BEEF-vdW against the same mixture relaxed again run on Li3Zr3TiNi4In3Pb in Cm, compare: mixture finished: formation energy from competing phases (BEEF-vdW) = 69 meV/atom